DFT results

Cu$_{3}$Pd (Pmmm) was studied in PET-OMat-S (machine-learned potential), where its unit cell volume equals 51.03 Å³ and its number of formula units Z equals 1.
C$_{35}$H$_{27}$N$_{3}$O$_{2}$ (C2) was studied in r2SCAN+rVV10, where its unit cell volume equals 1294 Å³ and its number of formula units Z equals 2.
W$_{2}$NbB$_{6}$ (R$\bar{3}$m) was studied in PBEsol, where its unit cell volume (hexagonal axes) equals 238.3 Å³ and its number of atoms in the cell equals 27.
Sn$_{2}$ZnAuCa$_{2}$ (P$\bar{6}$m2) was studied in r2SCAN, where its unit cell volume (Z = 1) equals 149.5 Å³.
C$_{6}$H$_{9}$N$_{3}$OS (P2$_{1}$/c) was studied in r2SCAN+rVV10, where its unit cell volume equals 755.2 Å³ and its number of formula units Z equals 4.
Within LDA, Ti (Im-3m) is found to have a unit cell volume of 31.66 Å³, a number of atoms in the cell of 2 and a volume per atom of 15.83 Å³.
Ta$_{2}$K$_{3}$AsS$_{11}$ (Cc) was studied in r2SCAN, where its unit cell volume (Z = 4) equals 1733 Å³ and its volume per atom equals 25.49 Å³.
Zr$_{2}$BaSrO$_{6}$ (Amm2) was studied in PBE, where its unit cell volume equals 297.0 Å³ and its number of atoms in the cell equals 20.
Within r2SCAN, GaAlIn3PAs4 (C2) is found to have a unit cell volume of 1021 Å³ and a number of formula units Z of 4.
PtCaN (P4$_{2}$/mmc) was studied in LAK, where its unit cell volume (Z = 2) equals 104.7 Å³ and its volume per atom equals 17.46 Å³.
Within PET-OMat-S (machine-learned potential), CsHS (P2$_{1}$/m) is found to have a unit cell volume (Z = 2) of 194.6 Å³.
Within r2SCAN+rVV10, Al$_{2}$Se$_{5}$ (C2/m) is found to have a unit cell volume (Z = 2) of 349.3 Å³.
Al$_{2}$Se$_{2}$S (Cc) was studied in r2SCAN+rVV10, where its unit cell volume (20 atoms) equals 476.6 Å³ and its volume per atom equals 23.83 Å³.
Within r2SCAN, NiBaCl$_{6}$ (R$\bar{3}$m) is found to have a unit cell volume (hexagonal axes, Z = 3) of 585.6 Å³.
UPTe (P4/nmm) was studied in PBEsol, where its unit cell volume (6 atoms) equals 134.8 Å³ and its volume per atom equals 22.47 Å³.
MoTiAs$_{2}$ (Pmc2$_{1}$) was studied in r2SCAN, where its unit cell volume equals 133.7 Å³ and its number of atoms in the cell equals 8.